VPt2Ga (P6_3/mmc) was studied in DFT (r2SCAN) (remark: doubtful), where its E_form equals -0.49 eV per atom.
Within r2SCAN with HSE06 band edges, the nitrogen self-interstitial in orthorhombic zinc germanium dinitride (in equilibrium with the competing phases the host would decompose into) is found to have a formation energy with the Fermi level at midgap of 5.15 eV.
HfCuSi (I4/mmm) was studied in DFT (r2SCAN), where its Hf 5d electron count per atom (filled states) equals 3.3, its occupied Hf 5d band center relative to the Fermi level equals -2.37 eV, its Cu 3d electron count per atom (filled states) equals 9.7, its occupied Cu 3d band center relative to the Fermi level equals -3.68 eV, its Si 3p electron count per atom (filled states) equals 3.2 and its occupied Si 3p band center relative to the Fermi level equals -3.53 eV.
Mg2GaTaN4 (Pmn2_1) was studied in DFT (r2SCAN) (remark: without LO-TO splitting), where its highest Γ-point phonon frequency equals 833 cm^-1.
Ni(001) on HfO2(210) (polar orthorhombic hafnia structure) was studied in r2SCAN+rVV10 with HSE06 band edges, where its E_c − E_F at the interface equals 2.66 eV. When Ni on HfO2 is measured, the Schottky barrier for electrons is 3.4 eV (ALD film on (100) Si, internal photoemission).
Within DFT (PBEsol), Mn2CoGe (F-43m) (+1.5% uniaxial strain along [001], other dimensions held) (remark: doubtful) is found to have a lowest zone-center optical phonon frequency (negative if imaginary) of 208.2 cm^-1.
The (100) surface of NiP (Cmc21) (ending in P over Ni) was studied in DFT (r2SCAN), where its E_surf equals 1.00 J/m^2.
Within DFT (r2SCAN), Ag5BiSe6 (C2/m) is found to have an unscreened Drude plasma frequency ħω_p of 3.12 eV, a lowest principal unscreened plasma frequency of 1.75 eV, a lowest plasmon excitation energy of 2.18 eV, a transparency window width above the plasmon energy of 0.00 eV, a −ε_1/ε_2 at 633 nm of 0.12 and a fraction of incident sunlight absorbed by an opaque specimen of 47 %.
SrMnSi (P4/nmm) was studied in DFT (PBEsol), where its cell volume per atom equals 23.1 A^3/atom.
Within DFT (r2SCAN), Sm3WO6(BO3) (P6_3) (absolute temperature 600 K) is found to have a κ_L along a of 1.7 W m-1 K-1, a LTC along the b-axis of 1.7 W m-1 K-1 and a κ_L along c of 1.9 W m-1 K-1.
Ti2Mo2N3 (C2/m) was studied in hybrid DFT (HSE06), where its density of states within about 0.2 eV of the Fermi energy equals 0.346 states/eV per atom.
Within DFT (r2SCAN), Zr4PtAl (I422) is found to have an electric field gradient V_zz at Zr of -7.26 ×10²¹ V/m², a zirconium electric field gradient (EFG) asymmetry parameter of 0.99, a magnitude of C_Q(Zr) of 30.9 MHz, a highest nuclear quadrupole resonance frequency of zirconium of 8.19 MHz, an electric field gradient V_zz at Al of 1.66 ×10²¹ V/m² and an aluminum electric field gradient (EFG) asymmetry parameter of 0.00.
Within r2SCAN + spin-orbit coupling, InSiP3 (Pnma) (remark: The undoped crystal's own electrons and holes change the coefficient by 10 μV/K or more up to 10¹⁸ per cm³ at 300 K, up to 10¹⁹ at 600 K and up to 10²⁰ at 900 K, and the second set's often at heavier doping and lower temperature too. Those values, of which some even have their sign reversed, hang on the gap, and on giving electrons and holes the same relaxation time. r2SCAN usually makes a gap too narrow. HSE06 gives these bands a gap of 0.50 eV) is found to have a c-axis electrical conductivity per relaxation time σ/τ of the undoped material at room temperature of 0.075 ×10¹⁸ per Ω m s, a c-axis electrical conductivity per relaxation time σ/τ of the undoped material at 600 K of 1.1 ×10¹⁸ per Ω m s and a c-axis electrical conductivity per relaxation time σ/τ of the undoped material at 900 K of 3.5 ×10¹⁸ per Ω m s.
Zr2NiZn6 (P-3m1) was studied in DFT (r2SCAN), where its bulk modulus K equals 119 GPa.
Cd5Te4S (I-4) was studied in r2SCAN+rVV10, where its cell volume per atom equals 32.5 A^3/atom.
Within r2SCAN+rVV10, Ba2NCl (R3m) is found to have a formation energy relative to the convex hull of 0.0 meV atom⁻¹, an E_coh of 4.30 eV per atom and a density of 5.01 g/cm³.
Within sX-LDA, K2HOCl (P2_1/m) (under uniaxial strain of -1% in the [001] direction) is found to have a theoretical min. direct gap of 5.072 eV.
Within EAM (force field), FeNi3Al4 (P4/mmm) ((100) in-plane biaxial strain of -2.4%) (remark: doubtful: this method may have relaxed the cell to another structure than the given one) is found to have a lowest zone-center optical phonon frequency (negative if imaginary) of 81.96 cm^-1.
AuSb2As2 (C2/m) was studied in r2SCAN+rVV10, where its magnitude of C_Q(As) equals 33.6 MHz and its highest nuclear quadrupole resonance frequency of arsenic equals 16.8 MHz.
ordered CdSn0.5Ge0.5P2 (I-4) was studied in DFT (r2SCAN), where its Fröhlich α (electrons) equals 0.104, its electron polaron binding energy equals 3.9 meV, its conduction-band polaron mass equals 0.090 m_e, its valence-band Fröhlich constant equals 0.198, its hole polaron binding energy equals 7.5 meV and its effective longitudinal optical phonon frequency equals 38 meV.
GdAgOSe (P4/nmm) was studied in mBEEF, where its cell volume per atom equals 18.7 A^3/atom.
Within r2SCAN+U+rVV10, CsPuVI6 (P312) is found to have a formation energy relative to the convex hull of 62 meV atom⁻¹, a density of 4.56 g/cm³ and a formation energy with SOC of -1.215 eV per atom.
Within r2SCAN+rVV10, P4/mmm SrNb4O6(001) on P-43n Ag3PO4(100) (remark: this method failed a lab check: work of separation) is found to have a work per unit area to separate the interface into two free surfaces of 2.34 J/m^2.
Within hybrid DFT (HSE06), Cu6NbWTe8 (P-4m2) is found to have a theoretical electronic band gap of 0.00 eV.